| compound | symmetry | theory | result |
|---|---|---|---|
| NbMoB4 | P6/mmm | vdW-DF3-opt2 | volume 9.0 Å³ per atom |
| RhIrP | F-43m | DFT-r2SCAN | net moment 0.00 μB per atom |